Simulation summary

r2SCAN meta-GGA gives CoGa3 (No. 136) a compressive thermal stress along a per unit temperature rise in a fixed cell at 300 K of 3.6 MPa/K, a thermal pressure slope ∂Pth/∂T along b at 300 K of 3.6 MPa/K and a ∂Pc/∂T at constant strain at 300 K of 2.7 MPa/K.